compound  symmetry  functional  result
GeWO5  I4mm  GGA-PBEsol  volume of the conventional unit cell 224.9 Å³; number of atoms in the cell 14
orthorhombic Ba2Sc2Ag2Te5Se  Amm2  GGA-PBEsol  unit-cell volume 680.2 Å³; number of formula units Z 2
TiAl2  Cmmm  MACE-MPA-0 (machine-learned potential)  unit cell volume (Z = 4) 189.1 Å³
hcp aluminum  -  SCAN  unit cell volume 32.67 Å³; number of atoms in the cell 2
triclinic K2FeSi3O9  P-1  r²SCAN+U  cell volume V 387.9 Å³; number of atoms in the cell 30
orthorhombic Mn5Co  Cmmm  MEAM (force field)  volume of the conventional unit cell 145.3 Å³; number of formula units Z 2
orthorhombic V3NiSb5  Cmc21  r²SCAN+rVV10  unit cell volume (36 atoms) 720.0 Å³
Ta3W  P4/mmm  OFR2  unit cell volume 68.66 Å³; number of formula units Z 1; volume per atom 17.17 Å³
SnGe  F-43m  GGA-PBEsol  cell volume (8 atoms) 230.5 Å³
orthorhombic LiCaC2N  Cmc21  GGA-PBEsol  volume of the conventional unit cell (Z = 4) 233.4 Å³
orthorhombic Na3Mn2P3  Cmcm  r²SCAN  conventional cell volume (32 atoms) 585.6 Å³
tetragonal CaMn3Ge  I4/mmm  r²SCAN  cell volume 3019 Å³; number of formula units Z 32
rhombohedral VW2N3  R32  GGA-PBE  unit cell volume (hexagonal axes) 176.7 Å³; number of atoms in the cell 18
triclinic Lu4Hf3O12  P-1  r²SCAN  volume of the conventional unit cell 476.9 Å³; number of formula units Z 2
RbCo2Se3  Cmcm  r²SCAN  volume of the conventional unit cell 627.4 Å³; number of formula units Z 4
zinc-blende cadmium selenide  F-43m  r²SCAN  cell volume (8 atoms) 230.5 Å³; volume per atom 28.81 Å³
FeI2  P-3m1  GGA-PBEsol  unit-cell volume 88.38 Å³; number of atoms in the cell 3; volume per atom 29.46 Å³
orthorhombic TaNb3As2P2  Pmm2  LDA  unit cell volume 129.2 Å³; number of formula units Z 1; volume per atom 16.15 Å³
cubic sodium bismuthide  -  GGA-PBE  unit cell volume (Z = 4) 455.2 Å³
Mg2ZrS2O2  Cm  LDA  volume of the unit cell 240.6 Å³; number of atoms in the cell 14
tetragonal Zn2SiO4 (zinc silicate)  I-42m  rigid-ion Morse (force field)  conventional cell volume (14 atoms) 172.6 Å³; volume per atom 12.33 Å³
Na2HfWO6  R-3  r²SCAN  unit cell volume (hexagonal axes, 30 atoms) 359.2 Å³; volume per atom 11.97 Å³
orthorhombic Li2Ge4O9  Pca21  GGA-PBEsol  volume of the unit cell (Z = 4) 689.2 Å³
Rb4ZrPtBr12  P-3m1  GGA-PBEsol  unit cell volume 596.5 Å³; number of formula units Z 1
δ-molybdenum mononitride  P63mc  SevenNet-l3i5 (machine-learned potential)  volume of the unit cell 164.1 Å³; number of atoms in the cell 16
tetragonal La3MnSb  P4mm  optB88-vdW  unit cell volume 144.1 Å³; number of formula units Z 1
hexagonal IrZn  P-6m2  r²SCAN  cell volume 27.66 Å³; number of formula units Z 1
rhombohedral ZrTi6N7  R-3m  PET-OMAD-S (machine-learned potential)  unit cell volume (hexagonal axes) 404.4 Å³; number of atoms in the cell 42; volume per atom 9.629 Å³
tetragonal SnWO5  I4mm  PET-MAD-S 1.6 (machine-learned potential)  volume of the unit cell (14 atoms) 258.0 Å³
orthorhombic RuCuAl  Fmmm  GGA-PBEsol  conventional cell volume 317.5 Å³; number of formula units Z 8; volume per atom 13.23 Å³
monoclinic LaTi2SbO6  Cm  SevenNet-l3i5 (machine-learned potential)  unit-cell volume (Z = 2) 259.5 Å³
Sc3PdAl3Si2  P-62m  r²SCAN  unit cell volume (Z = 1) 153.5 Å³